{"compound": "FeB-type HfSi", "method": "HSE06+SOC", "relaxation-time-normalized electrical conductivity of the undoped crystal parallel to the c axis at 300 K [×10¹⁸ per Ω m s]": 87, "relaxation-time-normalized electrical conductivity of the undoped crystal parallel to the c axis at 600 K [×10¹⁸ per Ω m s]": 96, "relaxation-time-normalized electrical conductivity of the undoped crystal parallel to the c axis at 900 K [×10¹⁸ per Ω m s]": 110}
{"compound": "orthorhombic BaCu2P4", "space_group": "#70", "method": "r2SCAN+SOC", "remark": "The undoped crystal's own electrons and holes change the coefficient by 10 μV/K or more up to 10²¹ per cm³ at 300 K, up to 10²¹ at 600 K and up to 10²¹ at 900 K, and the second set's often at heavier doping and lower temperature too. Those values, of which some even have their sign reversed, hang on the overlap, and on giving electrons and holes the same relaxation time. r2SCAN can close a real gap. HSE06 gives these bands no gap", "σa/τ (undoped, 300 K) [×10¹⁸ per Ω m s]": 37, "σa/τ (undoped, 600 K) [×10¹⁸ per Ω m s]": 41, "σa/τ (undoped, 900 K) [×10¹⁸ per Ω m s]": 46, "intrinsic b-axis conductivity normalised by the relaxation time τ at 300 K [×10¹⁸ per Ω m s]": 49, "intrinsic b-axis conductivity normalised by the relaxation time τ at 600 K [×10¹⁸ per Ω m s]": 52, "intrinsic b-axis conductivity normalised by the relaxation time τ at 900 K [×10¹⁸ per Ω m s]": 56}
{"compound": "cubic In3AlSb4", "space_group": "#215", "method": "HSE06+SOC", "intrinsic σ/τ at 600 K [×10¹⁸ per Ω m s]": 0.0083, "intrinsic σ/τ at 900 K [×10¹⁸ per Ω m s]": 0.098}
{"compound": "monoclinic In3AsS3", "space_group": "#8", "method": "r2SCAN+SOC", "remark": "The undoped crystal's own electrons and holes change the coefficient by 10 μV/K or more up to 10¹⁹ per cm³ at 900 K, and the second set's often at heavier doping and lower temperature too. Those values hang on the gap, and on giving electrons and holes the same relaxation time. r2SCAN usually makes a gap too narrow. HSE06 gives these bands a gap of 1.25 eV", "intrinsic conductivity per unit relaxation time (σ/τ) along the best-conducting principal axis at T = 600 K [×10¹⁸ per Ω m s]": 0.0052, "intrinsic conductivity per unit relaxation time (σ/τ) along the best-conducting principal axis at T = 900 K [×10¹⁸ per Ω m s]": 0.10, "σ/τ (no doping, second principal direction, T = 600 K) [×10¹⁸ per Ω m s]": 0.0032, "σ/τ (no doping, second principal direction, T = 900 K) [×10¹⁸ per Ω m s]": 0.064, "undoped σ/τ along the least conducting axis at 600 K [×10¹⁸ per Ω m s]": 0.0023, "undoped σ/τ along the least conducting axis at 900 K [×10¹⁸ per Ω m s]": 0.046}
{"compound": "Lu3BiO3", "space_group": "C2/m", "method": "HSE06+SOC", "intrinsic σ/τ at 300 K [×10¹⁸ per Ω m s]": 0.0010, "intrinsic σ/τ at 600 K [×10¹⁸ per Ω m s]": 0.26, "intrinsic σ/τ at 900 K [×10¹⁸ per Ω m s]": 1.9}
{"compound": "CuMgVO4", "space_group": "Cmcm", "method": "r2SCAN+SOC", "remark": "The undoped crystal's own electrons and holes change the coefficient by 10 μV/K or more up to 10¹⁸ per cm³ at 900 K, and the second set's often at heavier doping and lower temperature too. Those values hang on the gap, and on giving electrons and holes the same relaxation time. r2SCAN usually makes a gap too narrow. HSE06 gives these bands a gap of 2.62 eV", "intrinsic σ/τ at 600 K [×10¹⁸ per Ω m s]": 4.4e-05, "intrinsic σ/τ at 900 K [×10¹⁸ per Ω m s]": 0.0052}
{"compound": "orthorhombic Ag2HgSnS4", "space_group": "#31", "method": "r2SCAN+SOC", "remark": "The undoped crystal's own electrons and holes change the coefficient by 10 μV/K or more up to 10¹⁹ per cm³ at 600 K and up to 10¹⁹ at 900 K, and the second set's often at heavier doping and lower temperature too. Those values, of which some even have their sign reversed, hang on the gap, and on giving electrons and holes the same relaxation time. r2SCAN usually makes a gap too narrow. HSE06 gives these bands a gap of 1.04 eV", "σa/τ (undoped, 300 K) [×10¹⁸ per Ω m s]": 0.0011, "σa/τ (undoped, 600 K) [×10¹⁸ per Ω m s]": 0.11, "σa/τ (undoped, 900 K) [×10¹⁸ per Ω m s]": 0.65, "intrinsic b-axis conductivity normalised by the relaxation time τ at 300 K [×10¹⁸ per Ω m s]": 0.00079, "intrinsic b-axis conductivity normalised by the relaxation time τ at 600 K [×10¹⁸ per Ω m s]": 0.087, "intrinsic b-axis conductivity normalised by the relaxation time τ at 900 K [×10¹⁸ per Ω m s]": 0.52}
{"compound": "hexagonal Er2NiAs2", "space_group": "#194", "method": "DFT-HSE06", "intrinsic σ/τ at 300 K [×10¹⁸ per Ω m s]": 86, "intrinsic σ/τ at 600 K [×10¹⁸ per Ω m s]": 89, "intrinsic σ/τ at 900 K [×10¹⁸ per Ω m s]": 93}